According to r2SCAN and r2SCAN+rVV10, InSn(BF4)F2 (space group C2) has a refractive index n for polarisation along θ = 6° from z, φ = 0° from x of 1.569, a refractive index n for polarisation along θ = 84° from z, φ = 180° from x of 1.573 and a refractive index n_b (E ∥ b) of 1.629.
At the r2SCAN meta-GGA level, MgCdSe2 (space group Cm) shows a refractive index n for polarisation along θ = 37° from z, φ = 180° from x of 2.255, a refractive index n_b (E ∥ b) of 2.264 and a refractive index n for polarisation along θ = 53° from z, φ = 0° from x of 2.283.
At the r2SCAN and r2SCAN+rVV10 level, Cu2WSe4 (space group I-42m) shows a refractive index n_⊥ for polarisation normal to c of 2.819 and a n_c of 2.446.
At the r2SCAN meta-GGA level, SrGa2As2O7 (space group R32) shows a refractive index n_⊥ for polarisation normal to c of 1.787 and a n_c of 1.682.
As measured, Ca3SiO5 (phase not stated) has a refractive index of 1.724 (at 589 nm, in the basal plane) and a refractive index of 1.717 (at 589 nm, along c). According to r2SCAN meta-GGA, Ca3SiO5 (space group P63mc) has a refractive index n_⊥ for polarisation normal to c of 1.733 and a n_c of 1.737.
According to r2SCAN and r2SCAN+rVV10, Cd4ZnSe5 (space group R3m) has a refractive index n_⊥ for polarisation normal to c of 2.557 and a n_c of 2.565.
According to r2SCAN meta-GGA, SbPS (space group P1) has a refractive index n for polarisation along θ = 63° from z, φ = 64° from x of 2.901, a refractive index n for polarisation along θ = 55° from z, φ = 175° from x of 3.101 and a refractive index n for polarisation along θ = 47° from z, φ = −55° from x of 3.256.